With DFT (r2SCAN), we obtain for potassium hexafluororuthenate(V) [R-3m] a unit cell volume (hexagonal axes) of 357.6 Å³, a number of atoms in the cell of 24 and a volume per atom of 14.90 Å³.

Calculations on Au<sub>2</sub>AlPbO<sub>4</sub> [P-6m2] with PET-OMat-S (machine-learned potential) yield a volume of the unit cell of 227.1 Å³ and a number of atoms in the cell of 16.

Calculations on K2Be2PAs [P-6m2] with N12 yield a cell volume V of 126.3 Å³ and a number of formula units Z of 1.

With PET-MAD-S 1.6 (machine-learned potential), we obtain for In<sub>6</sub>SbBi [P-6m2] a volume of the unit cell (8 atoms) of 242.5 Å³.

Calculations on Pb2Sn8SeSTe8 [Cmmm] with DFT (PBEsol) yield a cell volume V of 1209 Å³ and a number of formula units Z of 2.

Calculations on Fe3CoAl6 [P4/mmm] with DFT (r2SCAN) yield a unit-cell volume of 122.9 Å³ and a number of atoms in the cell of 10.

With r2SCAN+rVV10, we obtain for In<sub>3</sub>TeSe<sub>3</sub> [C2/m] a volume of the unit cell of 784.0 Å³ and a number of atoms in the cell of 28.

With DFT (r2SCAN), we obtain for WNi<sub>2</sub>Al [P4/mmm] a volume of the unit cell of 49.38 Å³, a number of atoms in the cell of 4 and a volume per atom of 12.34 Å³.

Calculations on AlGa<sub>3</sub>S<sub>4</sub>I<sub>4</sub> [Cm] with rVV10 yield a unit cell volume (24 atoms) of 710.6 Å³.

With DFT (r2SCAN), we obtain for Pt<sub>4</sub>Cu<sub>3</sub>Si [I4/mmm] a unit cell volume of 214.7 Å³, a number of atoms in the cell of 16 and a volume per atom of 13.42 Å³.

With PET-OMat-S (machine-learned potential), we obtain for MgPb<sub>2</sub>S<sub>2</sub>Se [Immm] a unit cell volume (Z = 2) of 298.9 Å³.

Calculations on NiSe [Fm-3m] with DFT (PBEsol) yield a unit cell volume of 117.9 Å³ and a number of atoms in the cell of 8.

Calculations on RbNi<sub>2</sub>S<sub>3</sub> [R-3m] with DFT (r2SCAN) yield a volume of the conventional unit cell (hexagonal axes) of 767.9 Å³, a number of formula units Z of 6 and a volume per atom of 21.33 Å³.

Calculations on PtPd2NiSi2Ge2 [Pm] with DFT (PBE) yield a volume of the unit cell of 122.8 Å³ and a number of formula units Z of 1.

Calculations on Ba<sub>2</sub>ZrPbO<sub>6</sub> [I4/m] with DFT-LDA yield a cell volume (20 atoms) of 293.2 Å³.

With DFT (r2SCAN), we obtain for cuprous hexafluorophosphate [R-3] a volume of the conventional unit cell (hexagonal axes) of 280.3 Å³, a number of formula units Z of 3 and a volume per atom of 11.68 Å³.

Calculations on hexagonal tungstia [P6/mmm] with PET-OMat-S (machine-learned potential) yield a conventional cell volume (12 atoms) of 187.8 Å³ and a volume per atom of 15.65 Å³.

Calculations on CaAlSb [I4/mmm] with PET-OMAD-S (machine-learned potential) yield a volume of the unit cell of 291.4 Å³ and a number of formula units Z of 4.

Calculations on Co<sub>2</sub>NiCu<sub>3</sub>As<sub>3</sub> [C2/m] with r2SCAN+rVV10 yield a cell volume V of 1820 Å³ and a number of atoms in the cell of 144.

With optB86b-vdW, we obtain for Ru<sub>3</sub>Pt<sub>2</sub>Ni [P4/mmm] a cell volume V (Z = 1) of 82.01 Å³.

Calculations on Zr<sub>4</sub>C<sub>2</sub>SbS [P-6m2] with DFT (PBEsol) yield a cell volume V (Z = 1) of 130.0 Å³.

Calculations on LaMn<sub>2</sub>Sn<sub>2</sub> [I4/mmm] with hybrid DFT (HSE06) yield a unit-cell volume (10 atoms) of 248.3 Å³.

With DFT (r2SCAN), we obtain for CsRu<sub>2</sub>Ir<sub>2</sub>Ga<sub>2</sub>As<sub>2</sub> [P-4m2] a volume of the conventional unit cell (Z = 1) of 176.1 Å³.

With MEAM (force field), we obtain for Ni [Fm-3m] a cell volume (4 atoms) of 43.67 Å³.

Calculations on SnS [F-43m] with r2SCAN+rVV10 yield a unit-cell volume of 267.7 Å³ and a number of formula units Z of 4.

With DFT (PBE), we obtain for La3InSi [Pm-3m] a unit cell volume (5 atoms) of 185.0 Å³.

Calculations on Ca4PtGa3 [Amm2] with DFT (r2SCAN) yield a unit cell volume of 407.5 Å³ and a number of atoms in the cell of 16.

Calculations on Ag<sub>3</sub>TeF [R3] with DFT (r2SCAN) yield a cell volume V (hexagonal axes, Z = 3) of 322.3 Å³.

With GFN1-xTB (tight binding), we obtain for 1T-tungsten(IV) sulfide a unit cell volume (Z = 1) of 48.75 Å³ and a volume per atom of 16.25 Å³.

Calculations on PdAgCuSb [P3m1] with DFT (PBEsol) yield a volume of the unit cell of 68.70 Å³ and a number of formula units Z of 1.

Calculations on zinc-blende cadmium monosulfide with DFT (PBE) yield a cell volume V of 207.0 Å³ and a number of atoms in the cell of 8.

With MACE-MPA-0 (machine-learned potential), we obtain for MgZrPd2 [Cmmm] a unit cell volume of 284.8 Å³ and a number of atoms in the cell of 16.